First-principles data

According to r2SCAN+rVV10, PdTe (palladium telluride) in R$\bar{3}$m has a worst-axis ρ$_{0λ}$ of 15.3 ×10⁻¹⁶ Ω m².
At the r2SCAN level, the Sr-Co-Ga compound SrCo$_{2}$Ga$_{2}$ in Fddd shows a worst-axis ρ$_{0λ}$ of 165 ×10⁻¹⁶ Ω m².
According to r2SCAN, Ta$_{7}$Ru$_{6}$B$_{8}$ (tantalum ruthenium boride) in P6/m has a worst-axis ρ$_{0λ}$ of 40.3 ×10⁻¹⁶ Ω m².
According to r2SCAN, the Sr-Ag-Ga compound SrAg$_{4}$Ga in Cmmm has a worst-axis ρ$_{0λ}$ of 20.0 ×10⁻¹⁶ Ω m².
At the r2SCAN level, the Hf-Sn compound Hf$_{2}$Sn in Cmmm shows a worst-axis ρ$_{0λ}$ of 21.1 ×10⁻¹⁶ Ω m².
According to r2SCAN, Cr5Rh6Al in Immm has a worst-axis ρ$_{0λ}$ of 22.0 ×10⁻¹⁶ Ω m².
At the r2SCAN level, the Ti-W-Ir compound Ti$_{4}$WIr in P$\bar{3}$m1 shows a worst-axis ρ$_{0λ}$ of 12.0 ×10⁻¹⁶ Ω m².
According to r2SCAN, YSc2SnC in P4/mmm has a worst-axis ρ$_{0λ}$ of 22.1 ×10⁻¹⁶ Ω m².
According to r2SCAN, the Ir-Ag-In compound IrAgIn$_{4}$ in I4/mcm has a worst-axis ρ$_{0λ}$ of 19.7 ×10⁻¹⁶ Ω m².
According to r2SCAN, the Mn-Ru-Ir compound MnRuIr$_{2}$ in P4/mmm has a worst-axis ρ$_{0λ}$ of 17.8 ×10⁻¹⁶ Ω m².
According to r2SCAN, the Sc-Co-Ga compound Sc$_{2}$Co$_{3}$Ga$_{4}$ in Fmmm has a worst-axis ρ$_{0λ}$ of 35.3 ×10⁻¹⁶ Ω m².
According to r2SCAN, the La-Y-Al compound La$_{3}$YAl$_{2}$ in Pmc2$_{1}$ has a worst-axis ρ$_{0λ}$ of 33.9 ×10⁻¹⁶ Ω m².
According to r2SCAN, the Ca-Mg-Ni compound CaMg$_{3}$Ni$_{8}$ in R3m has a worst-axis ρ$_{0λ}$ of 15.6 ×10⁻¹⁶ Ω m² and a current spin polarization of 24 %.
At the r2SCAN level, the Y-Pt-Zn compound Y$_{3}$Pt$_{3}$Zn in Cmcm shows a worst-axis ρ$_{0λ}$ of 38.5 ×10⁻¹⁶ Ω m².
According to r2SCAN, the Ca-Zn-In compound CaZn$_{10}$In in Pmmm has a worst-axis ρ$_{0λ}$ of 13.9 ×10⁻¹⁶ Ω m².
At the r2SCAN level, LaMn$_{2}$Al$_{2}$C (lanthanum manganese aluminum carbide) in P4/mmm shows a worst-axis ρ$_{0λ}$ of 29.0 ×10⁻¹⁶ Ω m².